At the optPBE-vdW level, LiTiRhSn (No. 216) shows a unit cell volume of 251.5 Å³ and a number of formula units Z of 4.
According to optB88-vdW, Zr₃AgAu₅Al₃ (No. 44) has a unit cell volume (24 atoms) of 441.7 Å³.